DFT results

| Compound | Symmetry | Functional | Enthalpy of formation [eV atom⁻¹] |
|---|---|---|---|
| AgCuGa<sub>2</sub>Te<sub>3</sub>Se | Pc, #7 | PET-MAD-S 1.6+D3(BJ) (machine-learned potential) | -0.3 |